Mg32MnPt16Sn15 in Fmm2
functional: DFT (r2SCAN)
volume of the unit cell (256 atoms): 4972 Å³
volume per atom: 19.42 Å³

Pd4CuNiIn6 in #139
functional: HSEsol
volume of the unit cell: 393.9 Å³
number of formula units Z: 2
volume per atom: 16.41 Å³

magnesium metasilicate in #221
functional: AFQMC
volume of the unit cell (5 atoms): 42.85 Å³
volume per atom: 8.569 Å³

Mg3CdF8 in Cmmm
functional: PET-OMAD-S (machine-learned potential)
volume of the unit cell: 288.8 Å³
number of formula units Z: 2